{"compound": "In₂RhPd", "space_group": "Fm-3m", "method": "GGA-PBEsol", "volume of the unit cell (Z = 4) [Å³]": 266.8}
{"compound": "AlInP₂", "space_group": "P-4m2", "method": "GFN1-xTB (tight binding)", "volume of the unit cell [Å³]": 95.01, "number of formula units Z": 1, "volume per atom [Å³]": 23.75}